First-principles data

With PBEsol, we obtain for NiAu₄Ag in No. 123 a volume of the conventional unit cell (6 atoms) of 94.83 Å³ and a volume per atom of 15.80 Å³.
With PET-OMAD-S (machine-learned potential), we obtain for Ga2Te3 in Cc a volume of the conventional unit cell (20 atoms) of 610.1 Å³ and a volume per atom of 30.51 Å³.
Calculations on orthorhombic Cd₂SnO₄ with PBEsol yield a volume of the conventional unit cell of 176.3 Å³ and a number of formula units Z of 2.
With MACE-MPA-0 (machine-learned potential), we obtain for Nb in No. 223 a volume of the conventional unit cell of 150.2 Å³, a number of atoms in the cell of 8 and a volume per atom of 18.77 Å³.
With HSE06, we obtain for FeNi₄ in No. 87 (remark: doubtful) a volume of the conventional unit cell (10 atoms) of 113.4 Å³ and a volume per atom of 11.34 Å³.
With GFN1-xTB (tight binding), we obtain for InGa4As5 in Imm2 a volume of the conventional unit cell of 483.5 Å³ and a number of formula units Z of 2.
With MACE-MPA-0 (machine-learned potential), we obtain for HfZr₂TiN₄ in No. 25 a volume of the conventional unit cell of 92.05 Å³ and a number of formula units Z of 1.
With r2SCAN, we obtain for AuNi in Pm-3m a volume of the conventional unit cell of 27.80 Å³ and a number of atoms in the cell of 2.
Calculations on HfPtGe in P-62m with r2SCAN yield a volume of the conventional unit cell of 151.7 Å³ and a number of formula units Z of 3.
Calculations on Rh2Cu5 in C2/c with r2SCAN yield a volume of the conventional unit cell of 343.1 Å³, a number of formula units Z of 4 and a volume per atom of 12.26 Å³.
With r2SCAN, we obtain for CsYF₄ in No. 63 a volume of the conventional unit cell (24 atoms) of 528.7 Å³.
Calculations on Y₃AuTe₂ in No. 70 with r2SCAN+rVV10 yield a volume of the conventional unit cell (Z = 16) of 2703 Å³.
Calculations on Mg3CdSTe3 in R3m with r2SCAN yield a volume of the conventional unit cell (hexagonal axes) of 746.2 Å³ and a number of formula units Z of 3.
Calculations on Zr₂Si₃C₅ in No. 119 with PBEsol yield a volume of the conventional unit cell of 249.3 Å³, a number of formula units Z of 2 and a volume per atom of 12.47 Å³.
Calculations on KHI₂ in No. 166 with r2SCAN+D3(BJ) yield a volume of the conventional unit cell (hexagonal axes, 12 atoms) of 527.4 Å³ and a volume per atom of 43.95 Å³.
Calculations on In₃PuS₆ in No. 11 with r2SCAN yield a volume of the conventional unit cell (20 atoms) of 442.4 Å³.